Calculated properties

## cubic Ba1 Cs2 O4 Si1 (#198)
r2SCAN meta-GGA results
total magnetic moment per formula unit: 0.00 μB